Calculated properties

[r2SCAN meta-GGA] BaSm2O4 (Pnma): unit cell volume (Z = 4) = 464.8 Å³
[SevenNet-l3i5 (machine-learned potential)] AlBaPd2 (#59): cell volume (Z = 2) = 196.4 Å³, volume per atom = 24.54 Å³